{"formula": "KTP-type TlTiO5P", "xc": "DFT (r2SCAN)", "energy separation between the two highest valence bands [eV]": 0.00}
{"formula": "Ga2RaGeS6", "sg": "#1", "xc": "DFT (r2SCAN)", "energy separation between the two highest valence bands [eV]": 0.11}
{"formula": "Na2PtS3", "sg": "C2/m", "xc": "DFT (r2SCAN)", "energy separation between the two highest valence bands [eV]": 0.09}
{"formula": "LuNbO4 (lutetium niobium oxide)", "sg": "#13", "xc": "DFT (r2SCAN)", "energy separation between the two highest valence bands [eV]": 0.06}
{"formula": "KUO2(SO4)(OH)·H2O", "sg": "#14", "xc": "DFT (r2SCAN)", "energy separation between the two highest valence bands [eV]": 0.00}
{"formula": "K6Po2O", "sg": "#164", "xc": "r2SCAN+rVV10", "energy separation between the two highest valence bands [eV]": 0.00}
{"formula": "C10H10O4", "sg": "P-1", "xc": "r2SCAN+rVV10", "energy separation between the two highest valence bands [eV]": 0.13}
{"formula": "C4H9NO3", "sg": "#19", "xc": "r2SCAN+rVV10", "energy separation between the two highest valence bands [eV]": 0.00}
{"formula": "LaAsS3", "sg": "#11", "xc": "DFT (r2SCAN)", "energy separation between the two highest valence bands [eV]": 0.09}
{"formula": "Li2SrPbSb2 (lithium strontium lead antimonide)", "sg": "#164", "xc": "r2SCAN+rVV10", "energy separation between the two highest valence bands [eV]": 0.03}
{"formula": "In3SbS6", "sg": "#11", "xc": "r2SCAN+rVV10", "energy separation between the two highest valence bands [eV]": 0.06}
{"formula": "BiKP2S7", "sg": "#14", "xc": "r2SCAN+rVV10", "energy separation between the two highest valence bands [eV]": 0.00}
{"formula": "KHf2N3 (potassium hafnium nitride)", "sg": "#63", "xc": "DFT (r2SCAN)", "energy separation between the two highest valence bands [eV]": 0.00}
{"formula": "BiNaB2O5", "sg": "#5", "xc": "DFT (r2SCAN)", "energy separation between the two highest valence bands [eV]": 0.08}
{"formula": "Bi2HoO4Br", "sg": "#123", "xc": "DFT (r2SCAN)", "energy separation between the two highest valence bands [eV]": 0.71}
{"formula": "AlZnAsSe", "sg": "#160", "xc": "DFT (r2SCAN)", "energy separation between the two highest valence bands [eV]": 0.00}
{"formula": "Cs2GeP2", "sg": "Ibam", "xc": "r2SCAN+rVV10", "energy separation between the two highest valence bands [eV]": 0.43}
{"formula": "C17H13ClFNO3", "sg": "#2", "xc": "r2SCAN+rVV10", "energy separation between the two highest valence bands [eV]": 0.17}
{"formula": "Mg2PdF8 (magnesium palladium fluoride)", "sg": "#12", "xc": "DFT (r2SCAN)", "energy separation between the two highest valence bands [eV]": 0.07}
{"formula": "Tl5AcS4 (thallium actinium sulfide)", "sg": "#12", "xc": "r2SCAN+rVV10", "energy separation between the two highest valence bands [eV]": 0.54}
{"formula": "ZnAlON", "sg": "Pmc21", "xc": "DFT (r2SCAN)", "energy separation between the two highest valence bands [eV]": 0.17}
{"formula": "C10H12CdN10O12", "sg": "#2", "xc": "r2SCAN+rVV10", "energy separation between the two highest valence bands [eV]": 0.20}
{"formula": "C4H8Br2CdO4Pb2", "sg": "P-1", "xc": "r2SCAN+rVV10", "energy separation between the two highest valence bands [eV]": 0.01}
{"formula": "Sr4GeAs4", "sg": "#137", "xc": "r2SCAN+rVV10", "energy separation between the two highest valence bands [eV]": 0.00}
{"formula": "KZnUN3 (potassium zinc uranium nitride)", "sg": "#11", "xc": "DFT (r2SCAN)", "energy separation between the two highest valence bands [eV]": 0.42}
{"formula": "BaSnV2O8", "sg": "C2/m", "xc": "DFT (r2SCAN)", "energy separation between the two highest valence bands [eV]": 0.09}
{"formula": "NF8B", "sg": "#57", "xc": "r2SCAN+rVV10", "energy separation between the two highest valence bands [eV]": 0.00}
{"formula": "K2RuONCl5", "sg": "Pnma", "xc": "DFT (r2SCAN)", "energy separation between the two highest valence bands [eV]": 0.00}
{"formula": "C14H14Cl2N4O4", "sg": "#14", "xc": "r2SCAN+rVV10", "energy separation between the two highest valence bands [eV]": 0.00}
{"formula": "ordered Rb0.625K0.375H", "sg": "#166", "xc": "r2SCAN+rVV10", "energy separation between the two highest valence bands [eV]": 0.00}
{"formula": "Fr-Na-Bi compound FrNa2Bi", "sg": "#59", "xc": "r2SCAN+rVV10", "energy separation between the two highest valence bands [eV]": 0.05}
{"formula": "ordered Rb2Sn0.5Si0.5S3", "sg": "#8", "xc": "r2SCAN+rVV10", "energy separation between the two highest valence bands [eV]": 0.00}